Computed values

ThPdSi (P63mc, No. 186) / r2SCAN meta-GGA / magnetic moment: 0.00 μB/formula unit
PdSb32O47 (P1, No. 1) / HSEsol / magnetic moment: 0.00 μB/formula unit
PtNiCu2 (P4mm, No. 99) / r2SCAN meta-GGA (remark: doubtful; another spin order may be lower) / magnetic moment: 0.81 μB/formula unit
LiMnAs (P4/nmm, No. 129) / r2SCAN meta-GGA / magnetic moment: 0.00 μB/formula unit
MnBiFe2O6 (R3, No. 146) / DFT (PBEsol) (remark: not the ground state) / magnetic moment: 12.0 μB/formula unit
Na2Mg2TeO6 (C2221, No. 20) / r2SCAN meta-GGA / magnetic moment: 0.00 μB/formula unit
InGaSe2Cl2 (P21) / HSE06 hybrid DFT / magnetic moment: 0.00 μB/formula unit
SrW2O6 (C2/m, No. 12) / r2SCAN meta-GGA / magnetic moment: 0.00 μB/formula unit
CsMnP3O9 (P-6c2, No. 188) / PBE+U / magnetic moment: 0.00 μB/formula unit
CsCrVCl6 (P312, No. 149) / DFT (PBEsol) / magnetic moment: 6.00 μB/formula unit
CoPS3 (C2/m, No. 12) / r2SCANh (remark: in its own antiferromagnetic order) / magnetic moment: 0.00 μB/formula unit
NiAlF6 (C2/m, No. 12) / rVV10 (remark: another spin order may be lower) / magnetic moment: 1.00 μB/formula unit
inverse Heusler Mn2RuSi / rev-vdW-DF2 (remark: doubtful; other calculations of this phase find no net moment) / magnetic moment: 2.01 μB/formula unit
LaHTe (P63/mmc) / r2SCAN+rVV10 / magnetic moment: 0.00 μB/formula unit
LiMnSb (P4222) / r2SCAN meta-GGA / magnetic moment: 0.00 μB/formula unit
OsIr3 (P63/mmc, No. 194) / r2SCAN meta-GGA / magnetic moment: 0.00 μB/formula unit
Mg3MnO4 (I4/mmm) / r2SCAN+U / magnetic moment: 0.00 μB/formula unit
vacancy-ordered double perovskite Cs2TeI6 / r2SCANh / magnetic moment: 0.00 μB/formula unit
CuCdZn2O4 (Amm2, No. 38) / DFT (PBE) (remark: another spin order may be lower) / magnetic moment: 0.89 μB/formula unit
Tl2CdSnTe4 (I-42m) / HSEsol / magnetic moment: 0.00 μB/formula unit
Zr3SnN (Pm-3m) / r2SCAN meta-GGA (remark: the magnetic order is undecided) / magnetic moment: 1.88 μB/formula unit
zircon-type ErCrO4 / r2SCAN meta-GGA (remark: 4f moments left out) / magnetic moment: 1.00 μB/formula unit
Ti3S4 (C2/m) / r2SCAN meta-GGA / magnetic moment: 1.21 μB/formula unit
VAu7 (Fm-3m, No. 225) / r2SCAN+rVV10 / magnetic moment: 3.42 μB/formula unit
Fe3NiSi (R3m, No. 160) / r2SCAN meta-GGA / magnetic moment: 8.16 μB/formula unit
WTc2Si (Fm-3m, No. 225) / rev-vdW-DF2 / magnetic moment: 0.00 μB/formula unit
U4Ni11Ga20 (C2/m) / r2SCAN meta-GGA / magnetic moment: 0.00 μB/formula unit
Mg3BiSb (P21/m) / HSE06 hybrid DFT / magnetic moment: 0.00 μB/formula unit
CrPt6Tl (P4/mmm, No. 123) / DFT (PBEsol) (remark: another spin order may be lower) / magnetic moment: 2.32 μB/formula unit
ZnSnO (P1) / r2SCAN+rVV10 / magnetic moment: 0.00 μB/formula unit
FeVO4 (Cmcm) / DFT (PBE) (remark: other calculations of this phase find no net moment) / magnetic moment: 4.96 μB/formula unit
CaSc4Au5 (P4/mmm, No. 123) / r2SCAN meta-GGA / magnetic moment: 0.00 μB/formula unit